trigonal Sr2SF2 [P-3m1, trigonal] by r2SCAN meta-GGA => cell volume 103.4 Å³, number of atoms in the cell 5, volume per atom 20.68 Å³
hexagonal BaAg2Ga3 [P6/mmm, hexagonal] by r2SCAN meta-GGA => volume of the unit cell 128.7 Å³, number of atoms in the cell 6
tetragonal RhZn2In [I-4m2, tetragonal] by HISS => cell volume V (8 atoms) 122.3 Å³, volume per atom 15.29 Å³
cubic Ag2LiScCl6 [Fm-3m, cubic] by DFT (PBE) => unit cell volume 956.0 Å³, number of formula units Z 4
rhombohedral In4As3Sb [R3m, rhombohedral] by r2SCAN meta-GGA => conventional cell volume (hexagonal axes) 723.4 Å³, number of formula units Z 3
Tl3NpPu2Te6 [C2/m] by r2SCAN+rVV10 => conventional cell volume 854.9 Å³, number of formula units Z 2, volume per atom 35.62 Å³
tetragonal CaCu2O4 [I41/a, tetragonal] by r2SCAN+rVV10 => unit cell volume (28 atoms) 301.8 Å³, volume per atom 10.78 Å³
tetragonal Fe2AlSi [P4/mmm, tetragonal] by OFR2 => volume of the conventional unit cell 42.94 Å³, number of formula units Z 1